* C2A [Ima2]: r²SCAN unit-cell volume 406.1 Å³, number of formula units Z 4
* Pd5Ti2 [C2/c]: r²SCAN unit-cell volume 423.6 Å³, number of formula units Z 4
* titanium(IV) oxide [Fd-3m]: GFN1-xTB (tight binding) unit-cell volume 508.5 Å³, number of atoms in the cell 24, volume per atom 21.19 Å³
* AgAuInPd [I-4m2]: r²SCAN+SOC unit-cell volume (Z = 2) 138.6 Å³
* Ca6SnSiO2 [Fm-3m]: MS1 unit-cell volume 886.1 Å³, number of formula units Z 4
* Al3SbTe6 [P-31c]: r²SCAN+rVV10 unit-cell volume (Z = 2) 840.6 Å³
* Br3Cs2FH2 [Fmm2]: PET-MAD-S 1.6+D3(BJ) (machine-learned potential) unit-cell volume (32 atoms) 996.8 Å³, volume per atom 31.15 Å³
* CNNbTi [P-6m2]: GGA-PBE unit-cell volume (4 atoms) 49.14 Å³, volume per atom 12.28 Å³
* C2Fe3 [Cmcm]: GGA-PBEsol unit-cell volume (20 atoms) 165.5 Å³
* FGaO6P2 [C2/c]: r²SCAN unit-cell volume (Z = 4) 510.8 Å³
* Ba4F4Ir3RhSb4 [I-42m]: PET-MAD-S 1.6 (machine-learned potential) unit-cell volume (32 atoms) 727.9 Å³
* Ni3ZnN [Pm-3m]: GGA-PBE unit-cell volume (5 atoms) 53.48 Å³
* WTe2 [R3m]: HSE06+D3 unit-cell volume (hexagonal axes, Z = 3) 209.1 Å³
* CoTe2 [P-3m1]: GGA-PBEsol unit-cell volume (Z = 1) 64.77 Å³
* ordered Ga0.5Al0.5Bi [P-4m2]: r²SCAN unit-cell volume (4 atoms) 128.8 Å³
* AsTa2 [Pnnm]: r²SCAN unit-cell volume 611.3 Å³, number of formula units Z 12, volume per atom 16.98 Å³
* MgCd2Se3 [Imm2]: r²SCAN+rVV10 unit-cell volume (12 atoms) 330.7 Å³
* CuLi5O4 [C2/m]: r²SCAN unit-cell volume 381.6 Å³, number of atoms in the cell 40, volume per atom 9.540 Å³
* Al2Ga2O8Sn [C2/m]: r²SCAN unit-cell volume 289.5 Å³, number of formula units Z 2
* thallium mononitrate [Pnma]: r²SCAN+rVV10 unit-cell volume (Z = 4) 316.0 Å³, volume per atom 15.80 Å³
* FePdNi [Imm2]: GGA-PBEsol unit-cell volume (Z = 2) 73.39 Å³
* LaSbO4 [I41/a]: r²SCAN unit-cell volume 344.1 Å³, number of formula units Z 4
* Pt2AuAg8 [C2/m]: PET-OMat-S (machine-learned potential) unit-cell volume 379.8 Å³, number of formula units Z 2
* Ca4GeNi4Si3 [R3]: HSE12s unit-cell volume (hexagonal axes) 688.8 Å³, number of formula units Z 3